Simulation summary

r²SCAN with HSE06 band edges run on K2TiO3 (Cmcm), F on O's site, site 8e at 0.37 0 0 finished: PL band width W(300 K) for hole capture by the 0 state = 0.52 eV
DFT (r2SCAN) run on Li5PS4Cl2 (Amm2) finished: principal component of the electric field gradient at the phosphorus site = 0.30 ×10²¹ V/m², η_Q(P) = 0.28, principal component of the electric field gradient at the chlorine site = 1.68 ×10²¹ V/m², η_Q(Cl) = 0.53, Cl quadrupolar coupling magnitude = 3.32 MHz, highest NQR transition frequency for Cl = 1.73 MHz
r²SCAN+rVV10 run on C17H20O (Cc) finished: G = 5.4 GPa, Young's modulus (Y) = 13.9 GPa, Poisson's ratio (μ) = 0.29, density = 1.26 g/cc, bulk modulus = 10.7 GPa, universal elastic anisotropy (A_U) = 1.3
r²SCAN+rVV10 run on BiCuP2Se6 (R-3), at 300 K finished: κ-weighted median phonon group velocity for transport along the most conductive direction = 1.2 km s⁻¹, median relaxation time of heat-carrying phonons along the highest-κ direction = 13 ps